DFT results

formula	symmetry	method	result
hexagonal CsO2Pr	P6_3/mmc	r²SCAN	cell volume V 165.6 Å³; number of atoms in the cell 8
orthorhombic CuRh2V	Ama2	r²SCAN	conventional cell volume (Z = 4) 207.5 Å³; volume per atom 12.97 Å³
BaNCSCl	P21/m	GGA-PBEsol	cell volume V (Z = 2) 226.5 Å³
Co2Cu3Al3	Pmmm	GGA-PBEsol	unit cell volume (8 atoms) 94.97 Å³; volume per atom 11.87 Å³